| compound | space group | theory | remark | result |
|---|---|---|---|---|
| orthorhombic Sn4Ca2Ba | Immm | HSE06 hybrid DFT | - | cell volume V 460.2 Å³; number of formula units Z 2 |
| Y2Fe2O3S3 | P-4m2 | CHGNet 0.3.0 (machine-learned potential) | - | unit cell volume 170.4 Å³; number of atoms in the cell 10 |
| trigonal Ru2CaBa3O9 | P-3m1 | DFT (PBEsol) | - | cell volume V (Z = 1) 202.3 Å³ |
| orthorhombic VCaSi2 | Pnma | DFT (PBE) | - | unit-cell volume 293.0 Å³; number of atoms in the cell 16 |
| cubic Fe2W | Fd-3m | r2SCAN meta-GGA | - | volume of the conventional unit cell 307.4 Å³; number of formula units Z 8 |
| α-quartz SiO2 | - | non-SCC DFTB (tight binding) | - | cell volume (Z = 3) 110.7 Å³ |
| K2TaNbO6 | Fm-3m | SevenNet-0 (machine-learned potential) | - | volume of the unit cell (40 atoms) 528.9 Å³; volume per atom 13.22 Å³ |
| tetragonal ZnSnO2 | I-42d | DFT (PBEsol) | - | unit cell volume (16 atoms) 242.4 Å³ |
| cubic Sn3SiGe4 | P-43m | r2SCAN meta-GGA | - | cell volume 213.9 Å³; number of atoms in the cell 8; volume per atom 26.73 Å³ |
| AgCrVO4 | Cmcm | PBE+U | - | unit cell volume 365.4 Å³; number of formula units Z 4 |
| hexagonal BiPdCe | P63/mmc | r2SCAN+rVV10 | - | volume of the conventional unit cell (6 atoms) 152.9 Å³ |
| HfTaO4 | C2/m | r2SCAN meta-GGA | - | volume of the conventional unit cell (Z = 4) 330.5 Å³ |
| SrAg6Sn2 | P4/mmm | r2SCAN meta-GGA | - | cell volume 198.6 Å³; number of formula units Z 1; volume per atom 22.07 Å³ |
| orthorhombic Sn2Rh | Cmce | DFT (PBEsol) | - | unit cell volume (24 atoms) 484.6 Å³ |
| rhombohedral AlGaSb2 | R3m | DFT-LDA | - | unit cell volume (hexagonal axes) 336.8 Å³; number of formula units Z 3 |
| BiXeF9 | P1 | r2SCAN+D4 | - | unit cell volume 175.6 Å³; number of atoms in the cell 11; volume per atom 15.96 Å³ |
| orthorhombic Pd2Sr3O5 | Immm | r2SCAN meta-GGA | - | volume of the conventional unit cell 293.6 Å³; number of formula units Z 2; volume per atom 14.68 Å³ |
| triclinic RhGeF6 | P-1 | r2SCAN meta-GGA | - | unit cell volume 98.24 Å³; number of formula units Z 1 |
| Li2GeMoN4 | I-4 | r2SCAN+rVV10 | - | unit cell volume 187.3 Å³; number of atoms in the cell 16; volume per atom 11.71 Å³ |
| orthorhombic NbRbSe3 | Amm2 | DFT (PBEsol) | - | cell volume V (Z = 2) 270.6 Å³ |
| tetragonal AgCsF4 | P4/mmm | SCAN | - | unit cell volume 110.0 Å³; number of atoms in the cell 6; volume per atom 18.34 Å³ |
| cubic BaF2 | Fm-3m | DFT (PBEsol) | doubtful | unit-cell volume (12 atoms) 230.5 Å³; volume per atom 19.21 Å³ |
| tetragonal Ca2SF2 | I4/mmm | HSE06 hybrid DFT | - | unit cell volume 166.2 Å³; number of atoms in the cell 10; volume per atom 16.62 Å³ |
| Rb2NbSeBr3Cl2 | Fmm2 | r2SCAN meta-GGA | - | volume of the unit cell (36 atoms) 1146 Å³ |
| orthorhombic PtLa | Pnma | r2SCAN meta-GGA | - | volume of the unit cell (8 atoms) 201.8 Å³ |
| rhombohedral FeBiO3 | R3m | DFT (PBEsol) | - | unit cell volume (hexagonal axes) 176.7 Å³; number of formula units Z 3 |
| monoclinic Zn6S2Se3Te | Pm | DFT (PBEsol) | - | cell volume (Z = 1) 266.1 Å³ |
| monoclinic GaInCdSe2Te2 | C2 | PET-OMat-S (machine-learned potential) | - | unit cell volume 454.2 Å³; number of formula units Z 2 |
| orthorhombic Co2LuSiC | Cmcm | r2SCAN+rVV10 | - | unit cell volume 245.4 Å³; number of atoms in the cell 20 |
| tetragonal TaBiSr2O6 | P4/mmm | BLYP | - | unit-cell volume (Z = 1) 162.8 Å³; volume per atom 16.28 Å³ |
| monoclinic Bi4PO4Br | C2/m | PBE+D3 | - | unit cell volume (Z = 2) 396.6 Å³ |
| Zn4S2SeTe | Aem2 | DFT (PBEsol) | doubtful: it relaxed to a cell whose proportions differ from the given one's by over 8% | unit-cell volume 703.5 Å³; number of formula units Z 4 |